Calculated properties

Crystal & Space group & System & Theory & Remark & Result \\
\hline
Ba$_{4}$SrPd$_{2}$ & Ima2 & - & r2SCAN & - & barium 5p occupation number per atom 6.0; normalized first moment of the occupied Ba 5p projected density of states about E$_{F}$ -14.39 eV; palladium 4d occupation number per atom 9.7; normalized first moment of the occupied Pd 4d projected density of states about E$_{F}$ -2.84 eV \\
Pb$_{7}$SnTe$_{8}$ & Fm$\bar{3}$m & - & r2SCAN+rVV10 and r2SCAN & - & electron–LO-phonon coupling constant α$_{e}$ 0.458; electron polaron binding energy E$_{p}$ 6.5 meV; effective mass of the electron polaron 0.16 m0; hole–LO-phonon Fröhlich coupling α$_{h}$ 0.318; polaron binding energy for holes 4.5 meV; hole-polaron mass m$_{pol}$ 0.076 m0 \\
ordered Mg$_{0.5}$Zn$_{0.5}$O & Pna2$_{1}$ & - & r2SCAN & - & C$_{44}$ 47.0 GPa; C$_{55}$ 46.4 GPa; C$_{66}$ 44.6 GPa \\
Zn2MoO4(SeO3) & P21 & on the r2SCAN structure & r2SCANh & - & theoretical band-gap energy 5.05 eV \\
ordered Ga$_{0.25}$Al$_{0.75}$N & P$\bar{4}$3m & substitutional Mg impurity at the Ga site (Mg$_{\mathrm{Ga}}$), growth conditions giving the lowest defect formation energy & r2SCAN with HSE06 band edges & further charges may be stable & formation energy with the Fermi level at midgap 0.97 eV \\
MgAu$_{2}$SiSe$_{4}$ & Pmn2$_{1}$ & - & r2SCAN+rVV10+SOC & doubtful & conduction-band effective mass 0.48 m0 \\
CaCu$_{2}$As$_{2}$ & I4/mmm & - & r2SCAN & - & resistivity–mean free path product along the worst axis 19.2 ×10⁻¹⁶ Ω m² \\
SrCo$_{2}$Al$_{9}$ & I4$_{1}$/amd & - & r2SCAN & - & imaginary part of the interband dielectric function at 3 eV 22; imaginary part of the interband dielectric function at 5 eV 7.9 \\
Ni$_{5}$AgIn$_{9}$ & P31m & - & HSE06 & - & formation enthalpy -0.21 eV/atom \\
Sc$_{3}$IrO & Pm$\bar{3}$m & - & r2SCAN & - & Fermi-level density of states g(E$_{F}$) in the presence of SOC 0.98 per eV per atom; cohesive energy including spin-orbit coupling 5.96 eV/atom \\
Ti$_{2}$Au$_{3}$ & C2/m & - & HSE06 & doubtful & lowest ω$_{opt}$(Γ) (< 0 if imaginary) 82.02 1/cm \\
Li$_{2}$MgHgF$_{6}$ & R3 & - & G0W0+BSE & - & binding energy of the first direct exciton 1.798 eV; photon energy of the first optically allowed exciton resonance 4.260 eV; index of refraction n at a wavelength of 589 nm accounting for electron-hole attraction 1.542 \\
Ta3C2As & P63/mmc & - & r2SCAN & - & formation enthalpy -0.61 eV/atom \\
CaZnAl & Pnma & - & r2SCAN & - & absorption cross section per unit volume of a small sphere in water from 400 to 700 nm 16 μm²/μm³; absorption cross section per unit volume of a small sphere in water from 700 to 1350 nm 4.9 μm²/μm³ \\
CaPdAlGe & R3m & - & PBEsol & - & formation enthalpy -0.63 eV/atom \\
BaO-terminated BaSnO$_{3}$(001) covered by Zr(0001) & - & - & r2SCAN+rVV10 & - & interlayer distance at the interface 2.38 Å \\
Ca4P2Te & Fd-3m & - & r2SCAN+rVV10 shifted to the HSE06 gap & - & long-wavelength index of refraction 2.29; optical permittivity ε$_{opt}$ 5.23; RI at 589 nm 2.50; direct optical absorption onset E$_{onset}$ at 1 μm⁻¹ 2.91 eV; theoretical absorption onset energy minus bandgap 0.63 eV; direct optical absorption onset E$_{onset}$ at 10 μm⁻¹ 3.16 eV \\
double perovskite Ba$_{2}$YSbO$_{6}$ & - & Y vacancy (V$_{\mathrm{Y}}$) & r2SCAN with HSE06 band edges & - & (2+/3+) thermodynamic transition level below the conduction band edge 5.14 eV; (+/2+) thermodynamic transition level below the conduction band edge 4.71 eV; (3−/2−) thermodynamic transition level above the valence band edge 1.26 eV \\
GaCr$_{5}$Se$_{8}$ & F$\bar{4}$3m & - & r2SCAN & - & bulk modulus 76 GPa \\
SnMn3STe3 & P3m1 & - & HSE06 & - & largest atomic spin magnetic moment 4.539 Bohr magnetons \\
Ba$_{2}$ThPuS$_{6}$ & P2$_{1}$/c & - & r2SCAN+rVV10 & - & saturation magnetization 0.16 T \\
Sr2MgZn4Sn3 & P-4m2 & - & r2SCAN & - & unscreened Drude ħω_p 3.73 eV; lowest bare plasma energy over all polarisations 1.72 eV; lowest bulk plasmon energy 12.07 eV; α$_{s}$ (opaque sample) 45 %; T$_{vis}$ of a 10 nm film 18 %; width of the hyperbolic region 0.44 eV \\
ZrVCl$_{6}$ & P$\bar{3}$1c & - & r2SCAN+U+rVV10 & - & ΔE to next VB (same spin) 0.00 eV \\
Cs$_{4}$(CN)Cl$_{3}$ & Aem2 & (010)-oriented surface & r2SCAN & - & specific surface energy 0.21 J m⁻² \\
BaY2Se4 & Pnma & - & r2SCAN+rVV10 & - & vibrational contribution to the free energy at 50 K 23 meV/atom; vibrational contribution to the free energy at 100 K 18 meV/atom; vibrational contribution to the free energy at 200 K -6 meV/atom; vibrational contribution to the free energy at 298 K -41 meV/atom; vibrational contribution to the free energy at 600 K -193 meV/atom; vibrational contribution to the free energy at 1000 K -455 meV/atom \\
NaTlO$_{2}$ & R$\bar{3}$m & holes & HSE06 + spin-orbit coupling & - & S at carrier concentration 1e+18 cm⁻³ and T = 600 K 848 uV/K; S at carrier concentration 1e+19 cm⁻³ and T = 600 K 650 uV/K; S at carrier concentration 1e+20 cm⁻³ and T = 600 K 454 uV/K; S at carrier concentration 1e+21 cm⁻³ and T = 600 K 269 uV/K \\
ordered Cd$_{0.5}$Zn$_{0.5}$Te & I$\bar{4}$2d & substitutional Li impurity at the Cd site (Li$_{\mathrm{Cd}}$) & r2SCAN+rVV10 with HSE06 band edges & - & (−/0) thermodynamic transition level above the valence band edge 0.05 eV; (−/0) thermodynamic transition level below the conduction band edge 1.83 eV \\
AgAl$_{4}$ & I4/mmm & - & r2SCAN & - & color coordinate L* 93; a* 0.00; CIE b* -3; C* 3 \\
RhPd$_{3}$ & I4/mmm & - & r2SCAN & - & rhodium 4d occupation number per atom 8.1; normalized first moment of the occupied Rh 4d projected density of states about E$_{F}$ -2.44 eV; palladium 4d occupation number per atom 9.2; normalized first moment of the occupied Pd 4d projected density of states about E$_{F}$ -2.82 eV \\
CdAl$_{3}$(BO$_{3}$)$_{4}$ & R32 & - & r2SCAN & - & cadmium 4d occupation number per atom 9.9; normalized first moment of the occupied Cd 4d projected density of states about E$_{F}$ -6.25 eV; aluminum 3p occupation number per atom 0.7; normalized first moment of the occupied Al 3p projected density of states about E$_{F}$ -4.63 eV; boron 2p occupation number per atom 1.0; normalized first moment of the occupied B 2p projected density of states about E$_{F}$ -4.75 eV \\
C$_{7}$H$_{12}$O$_{2}$ & P2$_{1}$ & - & r2SCAN+rVV10 & - & a-axis hole effective mass 2.2 m0; m$_{h}$* along b 5.5 m0 \\
Ba$_{2}$Ag$_{2}$S$_{2}$Se & C2/m & (001) biaxial strain, ε = +1.5% & HSE06 & - & lowest ω$_{opt}$(Γ) (< 0 if imaginary) 40.33 1/cm \\